DFT results

Calculations on YAl3Ge3 (R-3, #148) with r²SCAN yield a modulus of rigidity of 44 GPa and a tensile modulus of 108 GPa.

Calculations on anti-Th3P4-type Nd4Bi3 with r²SCAN+rVV10 yield a modulus of rigidity of 31.4 GPa, a tensile modulus of 79.9 GPa, a Poisson's ratio ν of 0.27, a mass density of 8.93 g/cm³, a B of 58.7 GPa and a universal anisotropic index of 0.44.

Calculations on ZrPt9Zn2 (P4/mmm, #123) with r²SCAN yield a modulus of rigidity of 86.6 GPa, a tensile modulus of 231 GPa, a Poisson's ratio ν of 0.34, a mass density of 17.9 g/cm³, a B of 236 GPa and a universal anisotropic index of 0.40.

Calculations on Cs2In2O3 (Pnc2) with r²SCAN+rVV10 yield a modulus of rigidity of 21 GPa and a tensile modulus of 56 GPa.

Calculations on ScTi5Ir6 (Immm, #71) with r²SCAN yield a modulus of rigidity of 88.1 GPa, a tensile modulus of 234 GPa, a Poisson's ratio ν of 0.33, a mass density of 13.1 g/cm³, a B of 230 GPa and a universal anisotropic index of 0.39.

Calculations on Y2GeS5 (P21/c, #14) with r²SCAN yield a modulus of rigidity of 26.2 GPa, a tensile modulus of 69.4 GPa, a Poisson's ratio ν of 0.33, a mass density of 3.96 g/cm³, a B of 65.5 GPa and a universal anisotropic index of 1.9.

With r²SCAN, we obtain for Sc2In3 (Fdd2) a modulus of rigidity of 34.5 GPa, a tensile modulus of 89.0 GPa, a Poisson's ratio ν of 0.29, a mass density of 6.29 g/cm³, a B of 70.2 GPa and a universal anisotropic index of 0.57.

Calculations on CuInF6 (C2/m, #12) with r²SCAN+rVV10 yield a modulus of rigidity of 29.4 GPa, a tensile modulus of 75.1 GPa, a Poisson's ratio ν of 0.28, a mass density of 4.96 g/cm³, a B of 39.7 GPa and a universal anisotropic index of 9.5.

With r²SCAN, we obtain for MgAg4Al3 (C2/m, #12) a modulus of rigidity of 42.1 GPa, a tensile modulus of 109 GPa, a Poisson's ratio ν of 0.29, a mass density of 6.61 g/cm³, a B of 84.0 GPa and a universal anisotropic index of 0.56.

With r²SCAN, we obtain for V4W2Al3 (P-1, #2) a modulus of rigidity of 91.8 GPa, a tensile modulus of 237 GPa, a Poisson's ratio ν of 0.29, a mass density of 8.32 g/cm³, a B of 187 GPa and a universal anisotropic index of 1.2.

With r²SCAN+U, we obtain for Sr16V12O39 (P1) a modulus of rigidity of 88.7 GPa, a tensile modulus of 222 GPa, a Poisson's ratio ν of 0.25, a mass density of 5.24 g/cm³, a B of 147 GPa and a universal anisotropic index of 0.03.

Calculations on tulameenite (FePt2Cu) with r²SCAN yield a modulus of rigidity of 87 GPa and a tensile modulus of 232 GPa.

With r²SCAN, we obtain for V7Ir (I4/mmm, #139) a modulus of rigidity of 71.4 GPa, a tensile modulus of 194 GPa, a Poisson's ratio ν of 0.36, a mass density of 8.63 g/cm³, a B of 225 GPa and a universal anisotropic index of 0.54.

Calculations on Sc3PdCu2Al3 (P-62m, #189) with r²SCAN yield a modulus of rigidity of 45.9 GPa, a tensile modulus of 121 GPa, a Poisson's ratio ν of 0.31, a mass density of 4.89 g/cm³, a B of 108 GPa and a universal anisotropic index of 4.3.

Calculations on CaNiRuB2 (I-4m2, #119) with r²SCAN yield a modulus of rigidity of 71.5 GPa, a tensile modulus of 173 GPa, a Poisson's ratio ν of 0.21, a mass density of 5.36 g/cm³, a B of 88.8 GPa and a universal anisotropic index of 1.3.

With r²SCAN+rVV10, we obtain for SrSn3Te4 (Cmmm, #65) a modulus of rigidity of 25.3 GPa, a tensile modulus of 63.6 GPa, a Poisson's ratio ν of 0.26, a mass density of 5.94 g/cm³, a B of 43.5 GPa and a universal anisotropic index of 2.9.